Simulation summary

Task: estimate the HSE result for a neutral Rb vacancy in RbHg2InTe4 (I222) (32-atom cell) (remark: doubtful).
Answer: net spin moment of the cell 1 μB

Q: What does r²SCAN give for substitutional N on the O site in strontium zirconium manganese oxide Sr2ZrMnO6 (Fm-3m, No. 225) (1 in 24) (remark: not the ground state)?
A: The net spin moment of the cell is 11 μB and the largest spin moment on one atom is 2.594 μB.

Task: estimate the r²SCAN result for substitutional C on the N site (site 7 of 7) in indium gallium aluminum nitride In3GaAl3N7 (Cm, No. 8) (1 in 21).
Answer: net spin moment of the cell 1 μB and largest spin moment on one atom 0.388 μB

Task: estimate the LDA result for substitutional Fe on the Ag site in AgNCO (R-3, No. 148) (1 in 6).
Answer: net spin moment of the cell 3 μB and largest spin moment on one atom 3.029 μB

Task: estimate the HLE16 result for substitutional Br on the F site (next to 1 Mg and 2 Mn) in magnesium manganese fluoride MgMnF4 (P21/c, No. 14) (1 in 24).
Answer: net spin moment of the cell 0.000 μB and largest spin moment on one atom 4.743 μB

Q: What does rVV10 give for Bi substituting for Ge in orthorhombic CuGeO3 (Pmma) (12.5% Bi) (remark: not the ground state)?
A: The net spin moment of the cell is 7 μB and the largest spin moment on one atom is 0.601 μB.

Q: What does TASK give for As substituting for Te (next to 4 Cd) in Mg3Cd3Se4Te2 (P3m1) (1 in 8) (remark: doubtful: the moment doesn't fit the electron count, so bands are partly filled on this k-mesh)?
A: The net spin moment of the cell is 0.834 μB and the largest spin moment on one atom is 0.143 μB.

Q: What does GGA-PBEsol give for a neutral vacancy on the Bi sublattice in intermetallic Sr3Bi2 (R-3c, No. 167) (30-atom cell) (remark: doubtful: the moment doesn't fit the electron count, so bands are partly filled on this k-mesh)?
A: The net spin moment of the cell is 0.559 μB and the largest spin moment on one atom is 0.023 μB.

Task: estimate the DD-RSH-CAM result for substitutional Lu on the Sn site in tin sulfide SnS2 (I41/amd, No. 141) (1 in 8) (remark: doubtful).
Answer: net spin moment of the cell 0.000 μB and largest spin moment on one atom 0.000 μB

Task: estimate the MS2 result for Cl substituting for S in a sheet of SrS2O6 (25% Cl).
Answer: net spin moment of the cell 1 μB and largest spin moment on one atom 0.207 μB

Task: estimate the BLYP result for substitutional O on the N site (site 3 of 8) in ordered Sc0.375In0.125Al0.5N (Pm, No. 6) (4.17% O) (remark: doubtful: the moment doesn't fit the electron count, so bands are partly filled on this k-mesh).
Answer: net spin moment of the cell 0.888 μB and largest spin moment on one atom 0.209 μB

Q: What does r2SCAN+rVV10 give for a neutral Ga vacancy (site 1 of 3) in Ga3AlN3P (Pm) (32-atom cell) (remark: doubtful: the moment doesn't fit the electron count, so bands are partly filled on this k-mesh)?
A: The net spin moment of the cell is 0.852 μB and the largest spin moment on one atom is 0.222 μB.

Task: estimate the r²SCAN result for substitutional Ta on the Zr site (site 2 of 2) in yttrium zirconium oxide Y4Zr3O12 (P-1, No. 2) (1 in 6).
Answer: net spin moment of the cell 1 μB and largest spin moment on one atom 0.369 μB

Q: What does SOGGA give for a neutral Sb-on-Br antisite in CsSrSbBr6 (P312) (27-atom cell)?
A: The net spin moment of the cell is 1.999 μB and the largest spin moment on one atom is 0.667 μB.

Q: What does GGA-PBEsol give for substitutional S on the I site in MgH4O2I2 (C2/m, No. 12) (1 in 6)?
A: The net spin moment of the cell is 1 μB and the largest spin moment on one atom is 0.629 μB.

Q: What does r2SCAN+D3(BJ) give for a neutral vacancy on the Cl sublattice in Cs2RhF4Cl2 (I4/mmm, No. 139) (36-atom cell)?
A: The net spin moment of the cell is 3 μB and the largest spin moment on one atom is 0.599 μB.